Simulation summary

Formula; Space group; Functional; Remark; Result
FeNiO₂; P4/mmm; DFT-PBE; another spin order may be lower; total spin moment 6.00 μB/formula unit
CuIrO₂; R3̄m; DFT-r2SCAN; -; total spin moment 0.00 μB/formula unit
scheelite-type HfSiO₄; I4₁/a; DFT-r2SCAN; -; net moment 0.00 μB/formula unit
perovskite YRuO₃; -; vdW-DF-C09; other calculations of this phase find no net moment; magnetic moment 0.55 μB per formula unit